Computed values

Calculations on VScO$_4$ [P2/c] with HSE06 yield a unit cell volume (Z = 2) of 122.3 Å³ and a volume per atom of 10.19 Å³. With r2SCAN, we obtain for PbKSb [P6$_3$/mmc] a unit cell volume of 196.1 Å³ and a number of atoms in the cell of 6. Calculations on orthorhombic FeSe$_2$ with r2SCAN (remark: doubtful) yield a unit cell volume (Z = 2) of 98.67 Å³. Calculations on Hf$_2$CS [R-3m] with PBEsol yield a unit cell volume (hexagonal axes, Z = 3) of 176.1 Å³ and a volume per atom of 14.67 Å³. Calculations on Pb2HgZn2Se5 [R3m] with r2SCAN yield a unit cell volume (hexagonal axes) of 887.0 Å³ and a number of atoms in the cell of 30. With r2SCAN+D3(BJ), we obtain for Nb2SO3 [Pm] a unit cell volume of 89.10 Å³ and a number of atoms in the cell of 6. With r2SCAN, we obtain for InAu$_4$Cu$_8$ [Pmm2] a unit cell volume of 191.6 Å³, a number of formula units Z of 1 and a volume per atom of 14.74 Å³. Calculations on Pt2CuAl [Cmmm] with HSE06 yield a unit cell volume of 110.6 Å³ and a number of atoms in the cell of 8. With r2SCAN, we obtain for Ga$_3$B$_2$As$_4$Sb [Cm] a unit cell volume (Z = 2) of 396.8 Å³. With r2SCAN, we obtain for Zr4InN2 [Cmcm] a unit cell volume of 463.7 Å³ and a number of formula units Z of 4. With r2SCAN+rVV10, we obtain for In$_9$C$_{20}$F$_{18}$ [P1] a unit cell volume (94 atoms) of 1272 Å³ and a volume per atom of 13.53 Å³. Calculations on HfNbMoN3 [P312] with r2SCAN yield a unit cell volume (12 atoms) of 130.6 Å³. With r2SCAN, we obtain for NiRb$_2$P$_2$ [I4/m] a unit cell volume of 1431 Å³, a number of atoms in the cell of 40 and a volume per atom of 35.78 Å³. With PBE+D3(BJ), we obtain for W$_3$TaS$_4$Se$_4$ [P3m1] a unit cell volume (Z = 1) of 227.3 Å³. Calculations on In3AlP2As2 [R3m] with SevenNet-l3i5 (machine-learned potential) yield a unit cell volume (hexagonal axes) of 634.0 Å³, a number of formula units Z of 3 and a volume per atom of 26.42 Å³. Calculations on Ga$_3$Pd$_5$Y$_2$ [Cmc2$_1$] with r2SCAN yield a unit cell volume of 695.6 Å³ and a number of atoms in the cell of 40.